Q: What does rev-vdW-DF2 give for 2H-WTe2 (P63/mmc)?
A: The volume of the unit cell is 152.9 Å³ and the number of formula units Z is 2.

Q: What does r2SCAN+U give for ZnFeIrO6 (#163)?
A: The volume of the unit cell is 191.2 Å³, the number of formula units Z is 2 and the volume per atom is 10.62 Å³.

Task: estimate the PBE+U result for orthorhombic BiCrO3.
Answer: volume of the unit cell 242.8 Å³ and number of formula units Z 4

Task: estimate the r2SCAN+U result for SrMo(BO3)2 (R-3).
Answer: volume of the unit cell (hexagonal axes, 30 atoms) 353.4 Å³

Q: What does PET-OMat-S (machine-learned potential) give for Sc2Au (#139)?
A: The volume of the unit cell (Z = 2) is 129.5 Å³.

Q: What does MACE-MPA-0 (machine-learned potential) give for ScMn2Zn4 (#139) (remark: not the ground state)?
A: The volume of the unit cell (Z = 2) is 212.0 Å³ and the volume per atom is 15.15 Å³.

Task: estimate the DFT-PBEsol result for CuSbSe (#31).
Answer: volume of the unit cell (Z = 2) 124.1 Å³

Q: What does DFT-PBEsol give for Mg3Au (#139)?
A: The volume of the unit cell is 148.8 Å³ and the number of atoms in the cell is 8.

Q: What does SevenNet-l3i5 (machine-learned potential) give for UFe2Si2 (I4/mmm)?
A: The volume of the unit cell (10 atoms) is 144.6 Å³.

Q: What does rMS-RPBEl give for Mo6SnGe (#200)?
A: The volume of the unit cell is 126.1 Å³ and the number of formula units Z is 1.

Q: What does DFT-r2SCAN give for Na2PbHgCl6 (#146)?
A: The volume of the unit cell (hexagonal axes, 30 atoms) is 808.7 Å³.

Q: What does DFT-r2SCAN give for SrNb2V2O11 (#9)?
A: The volume of the unit cell (Z = 4) is 942.1 Å³ and the volume per atom is 14.72 Å³.